Calculations on Hg4MnTe5 [I-4, No. 82] with r2SCAN+rVV10 shifted to the HSE06 gap yield a RI (long-wavelength limit) of 3.30, a clamped-ion dielectric permittivity ε(∞) of 10.9, an index of refraction at 589 nm of 3.83, a birefringence Δn at long wavelengths of 0.005, a birefringence at a wavelength of 589 nm of 0.004 and an optical absorption edge at 1 μm⁻¹ (direct transitions only) of 0.72 eV.
With r2SCAN shifted to the HSE06 gap, we obtain for NaPuO(PO4) [C2/c, No. 15] a RI (long-wavelength limit) of 1.80, a clamped-ion dielectric permittivity ε(∞) of 3.22, an index of refraction at 589 nm of 1.86, a birefringence Δn at long wavelengths of 0.325, a birefringence at a wavelength of 589 nm of 0.426 and an Abbe number of 14.
With r2SCAN+rVV10 shifted to the HSE06 gap, we obtain for C8H12Br2N5ORe [P-1, No. 2] a RI (long-wavelength limit) of 1.88, a clamped-ion dielectric permittivity ε(∞) of 3.53, an index of refraction at 589 nm of 1.95, a birefringence Δn at long wavelengths of 0.175, a birefringence at a wavelength of 589 nm of 0.218 and an Abbe number of 16.
Calculations on Ca2Bi [I4/mmm, No. 139] with r2SCAN+rVV10 shifted to the HSE06 gap yield a RI (long-wavelength limit) of 3.35, a clamped-ion dielectric permittivity ε(∞) of 11.2, an index of refraction at 589 nm of 3.43, a birefringence Δn at long wavelengths of 0.260, a birefringence at a wavelength of 589 nm of 1.152 and an optical absorption edge at 1 μm⁻¹ (direct transitions only) of 0.71 eV.
Calculations on Ac2Pa2O7 [Fd-3m, No. 227] with r2SCAN shifted to the HSE06 gap yield a RI (long-wavelength limit) of 2.83, a clamped-ion dielectric permittivity ε(∞) of 8.01, an index of refraction at 589 nm of 1.61, an optical absorption edge at 1 μm⁻¹ (direct transitions only) of 1.14 eV, a computed excess of the optical onset over the energy gap of 0.10 eV and an optical absorption edge at 10 μm⁻¹ (direct transitions only) of 1.27 eV.
Calculations on CsKSiOS2 [P-1, No. 2] with r2SCAN+rVV10 shifted to the HSE06 gap yield a RI (long-wavelength limit) of 1.81, a clamped-ion dielectric permittivity ε(∞) of 3.27, an index of refraction at 589 nm of 1.85, a birefringence Δn at long wavelengths of 0.145, a birefringence at a wavelength of 589 nm of 0.164 and an Abbe number of 29.
Calculations on CaIr2As2 [P3_221, No. 154] with r2SCAN shifted to the HSE06 gap yield a RI (long-wavelength limit) of 5.40, a clamped-ion dielectric permittivity ε(∞) of 29.1, an index of refraction at 589 nm of 3.83, a birefringence Δn at long wavelengths of 0.546, a birefringence at a wavelength of 589 nm of 0.991 and an optical absorption edge at 1 μm⁻¹ (direct transitions only) of 0.69 eV.
Calculations on CsBiZn2Br8 [R-3, No. 148] with r2SCAN+rVV10 shifted to the HSE06 gap yield a RI (long-wavelength limit) of 2.03, a clamped-ion dielectric permittivity ε(∞) of 4.12, an index of refraction at 589 nm of 2.11, a birefringence Δn at long wavelengths of 0.010, a birefringence at a wavelength of 589 nm of 0.014 and an Abbe number of 16.
With r2SCAN shifted to the HSE06 gap, we obtain for PuTa4O12 [I4/mmm, No. 139] a RI (long-wavelength limit) of 2.14, a clamped-ion dielectric permittivity ε(∞) of 4.59, an index of refraction at 589 nm of 2.22, a birefringence Δn at long wavelengths of 0.163, a birefringence at a wavelength of 589 nm of 0.176 and an Abbe number of 20.
With r2SCAN shifted to the HSE06 gap, we obtain for K2AgF5 [C2/c, No. 15] a RI (long-wavelength limit) of 1.86, a clamped-ion dielectric permittivity ε(∞) of 3.47, an index of refraction at 589 nm of 2.20, a birefringence Δn at long wavelengths of 0.691, a birefringence at a wavelength of 589 nm of 1.340 and an optical absorption edge at 1 μm⁻¹ (direct transitions only) of 2.33 eV.
Calculations on K3Y(BO3)2 [Pnnm, No. 58] with r2SCAN shifted to the HSE06 gap yield a RI (long-wavelength limit) of 1.62, a clamped-ion dielectric permittivity ε(∞) of 2.64, an index of refraction at 589 nm of 1.64, a birefringence Δn at long wavelengths of 0.035, a birefringence at a wavelength of 589 nm of 0.036 and an Abbe number of 57.
With r2SCAN+U shifted to the HSE06 gap, we obtain for Gd2CrSbO7 [Imma] a RI (long-wavelength limit) of 2.02, a clamped-ion dielectric permittivity ε(∞) of 4.10, an index of refraction at 589 nm of 2.06, a birefringence Δn at long wavelengths of 0.040, a birefringence at a wavelength of 589 nm of 0.045 and an Abbe number of 38.